Computed values

| crystal | symmetry | system | theory | result |
|---|---|---|---|---|
| Ir5CuAl4 | P4/mmm | - | DFT (PBEsol) | unit-cell edge length a 2.983 Å; c-axis length 14.89 Å; ρ_calc 14.20 g/cm³; average distance from each atom to its closest neighbor 2.554 Å |
| V2MnNa2Se6 | #12 | - | DFT (r2SCAN) | transport spin polarisation 100 % |
| CsRb3Te2 | P-4m2 | - | DFT (r2SCAN) | V/N 54.3 Å³ per atom |
| PtBa2F6 | #64 | - | DFT (r2SCAN) | calculated E_gap 3.03 eV |
| Mn3Nb2Si | #194 | - | DFT (r2SCAN) | B0 180 GPa |
| BaMoAsO6 | P312 | - | r2SCAN+U | calculated E_gap 1.97 eV |
| InCuPdZr | #131 | - | optPBE-vdW | calculated E_gap 0.00 eV |
| Sc5Zn3 | P4/mmm | - | DFT (r2SCAN) | mean-field critical temperature 371 K |
| ZrYBa2O6 | #12 | at 5 GPa | DFT (PBEsol) | calculated E_gap 0.00 eV |
| SnNi9V2 | #123 | - | DFT (r2SCAN) | V 3d projected DOS at the Fermi level (states/eV per V atom) 1.71; Ni 3d projected DOS at the Fermi level (states/eV per Ni atom) 0.45; Sn 5s projected DOS at the Fermi level (states/eV per Sn atom) 0.013; Sn 5p projected DOS at the Fermi level (states/eV per Sn atom) 0.40 |
| Li2ZrWN4 | Pc | - | DFT (r2SCAN) | static dielectric constant ε0 15.6 |
| BaTiO3 | P21/m | - | DFT (r2SCAN) | band center of the strongest IR absorption 397 1/cm; intensity of the strongest infrared line 1430 km/mol; infrared intensity sum 4088 km/mol; maximum polar-mode LO frequency ωLO 866 1/cm |
| CoCr2B2 | #127 | - | DFT (r2SCAN) | average Bader volume per Cr atom 8.6 Å3; average Bader volume per Co atom 10.4 Å3; average Bader volume per B atom 8.6 Å3 |
| langasite-type barium tantalum gallium silicate | - | at 300 K | DFT (r2SCAN) | lattice thermal conductivity along the a axis 2.5 W/mK; lattice thermal conductivity κl in the b direction 2.5 W/mK; phonon thermal conductivity parallel to c 3.8 W/mK |
| Ag5YSr2S6 | #12 | Mg-for-Y substitution (Mg_{Y}) | hybrid DFT (HSE06) | (0/-) level relative to the valence band maximum 0.06 eV; (0/-) level's depth below the conduction band minimum 2.23 eV |
| RhGaCa2O5 | #36 | at 300 K | DFT (r2SCAN) | median mean free path (MFP) of heat-conducting phonons 21 nm; κ-weighted median phonon speed 3.0 km/s; median phonon lifetime (heat-carrying modes) 5.4 ps |
| Ga5InP5Sb | #156 | -1.2% biaxial strain in the (0001) plane | r2SCAN+SOC | V/N 22.1 Å³ per atom |
| Al2Zn3S6 | #146 | at 600 K | DFT (r2SCAN) | upper cut-off frequency enclosing 50% of the integrated spectral thermal conductivity κ(ω) for 100 nm grains 56 1/cm; upper cut-off frequency enclosing 90% of the integrated spectral thermal conductivity κ(ω) for 100 nm grains 126 1/cm |
| AgIn3As2S2 | P-4m2 | - | rSCAN | V/N 26.4 Å³ per atom |
| Cs2Al2O(PO4)2 | P-1 | electrons | HSE06 + SOC | thermoelectric power at 900 K and a carrier density of 1e+18 cm⁻³ -536 μV/K; thermoelectric power at 900 K and a carrier density of 1e+19 cm⁻³ -339 μV/K; thermoelectric power at 900 K and a carrier density of 1e+20 cm⁻³ -157 μV/K |
| SrTeSe2 | #6 | Cl-for-Se substitution (Cl_{Se}), site 2c at 0.51 0.25 0.14, in the growth that favours it most | r2SCAN+rVV10 with HSE06 band edges | formation energy for EF in the middle of the band gap 0.77 eV |
| ZnCuF4 | #65 | - | DFT (r2SCAN) | me* 4.00 m0 |
| Na2Ca3B5O8(SO4)2(OH)2Cl | C2/c | Si on B's site, site 8f at 0.17 0.01 0.82 | DD-RSH-CAM | (+/-) level relative to the valence band maximum 7.54 eV; (+/-) level's depth below the conduction band minimum 2.51 eV |
| Au3Ba2Si | #25 | - | DFT (r2SCAN) | V/N 27.9 Å³ per atom |